MnCoC2O6 (space group R-3) by GGA-PBE → cell volume (hexagonal axes, 30 atoms) 300.3 Å³
YCu4Zn2 (space group I4/mmm) by GGA-PBEsol → cell volume 198.3 Å³, number of formula units Z 2, volume per atom 14.16 Å³
paraguanajuatite (dibismuth triselenide) by SCAN → cell volume (hexagonal axes) 445.2 Å³, number of atoms in the cell 15
Lu5Si3 (space group P6_3/mcm) by GGA-PBE → cell volume 360.8 Å³, number of formula units Z 2
MgHfZr6 (space group P4/mmm) by r²SCAN → cell volume (Z = 1) 183.1 Å³
dicesium carbonate (space group P2_1/c) by r²SCAN → cell volume (24 atoms) 508.1 Å³
Sc10Sb3As5Se2 (space group Pm) by GGA-PBEsol → cell volume (20 atoms) 423.3 Å³
CdHf2Mo (space group P4/mmm) by MS-B86bl → cell volume 78.62 Å³, number of formula units Z 1
beta1-Cu3Al by PET-OMAD-S (machine-learned potential) → cell volume 191.9 Å³, number of atoms in the cell 16
ordered Si2.5Ge0.5C2 (space group P3m1) by GFN1-xTB (tight binding) → cell volume 137.8 Å³, number of atoms in the cell 10
LiSr4B3N6 (space group Im-3m) by HSE → cell volume (Z = 2) 412.2 Å³
CoFe (space group P-6m2) by EAM (force field) → cell volume 22.52 Å³, number of formula units Z 1
AcCuO3 (space group Pm-3m) by GGA-PBEsol → cell volume (5 atoms) 58.80 Å³, volume per atom 11.76 Å³
Ta6Au2C3 (space group R-3m) by r²SCAN → cell volume (hexagonal axes, 66 atoms) 957.7 Å³
ZrTiPt2Si2 (space group P-4m2) by N12 → cell volume 104.5 Å³, number of formula units Z 1, volume per atom 17.42 Å³
CdHgSSe (space group P3m1) by Stillinger-Weber (force field) → cell volume 105.5 Å³, number of formula units Z 1, volume per atom 26.37 Å³
HfMoCN (space group P3m1) by GGA-PBEsol → cell volume 44.80 Å³, number of atoms in the cell 4
Ag3Sb (space group Pmmn) by DFT-LDA → cell volume (8 atoms) 146.7 Å³, volume per atom 18.34 Å³
AuSb (space group Cmcm) by r²SCAN → cell volume (8 atoms) 199.7 Å³
Zr3Ni2Zn9 (space group Immm) by r²SCAN → cell volume 424.8 Å³, number of atoms in the cell 28, volume per atom 15.17 Å³
Cs3TlPb2(CO3)2AtF3 (space group P-6m2) by r²SCAN → cell volume 402.3 Å³, number of atoms in the cell 18
Tl4Ti3F13 (space group C2) by r²SCAN+U → cell volume 680.4 Å³, number of formula units Z 2
Li16Nb2ON8 (space group R-3) by r²SCAN → cell volume (hexagonal axes, Z = 3) 772.7 Å³
Ti2VNi (space group P4/mmm) by HSE → cell volume (4 atoms) 56.09 Å³